First-principles data

1. C6H18Si2Te in C2/c: PET-MAD-S 1.6+D3(BJ) (machine-learned potential) cell volume (Z = 4) 1153 Å³
2. C16H11NO2 in P-1: r2SCAN+rVV10 unit cell volume 574.2 Å³, number of atoms in the cell 60, volume per atom 9.570 Å³
3. WMoSSe3 in Cm: LDA cell volume 225.7 Å³, number of atoms in the cell 12
4. SrTiO3 in R3m: r2SCAN volume of the unit cell (hexagonal axes) 179.4 Å³, number of atoms in the cell 15
5. ZrSn2GeO8 in I-4: PBEsol0 unit cell volume (24 atoms) 253.3 Å³
6. Na2LaAtO6 in R-3: r2SCAN cell volume V (hexagonal axes, 30 atoms) 441.3 Å³, volume per atom 14.71 Å³
7. CaSb2SnO6 in R3: PBEsol conventional cell volume (hexagonal axes) 470.6 Å³, number of formula units Z 3
8. Hf2TaSe3Te3 in P1: r2SCAN+D3(BJ) cell volume (9 atoms) 243.4 Å³
9. CsCl-type HfCo: PBE+D3 unit-cell volume (2 atoms) 30.78 Å³, volume per atom 15.39 Å³
10. Al2TeS2 in I41md: r2SCAN+rVV10 conventional cell volume (Z = 4) 503.2 Å³
11. K2CdSbH in P21/m: r2SCAN+rVV10 unit-cell volume 281.3 Å³, number of formula units Z 2
12. AgLaNCl in R3m: rev-vdW-DF2 cell volume V (hexagonal axes) 243.6 Å³, number of formula units Z 3, volume per atom 20.30 Å³